Crystal & Space group & Method & Longitudinal elastic modulus (AMSET input) [GPa] \\
\hline
Cd2ZnTe2Se & Cmc21 & strained cells' stresses (r2SCAN+rVV10) & 72 \\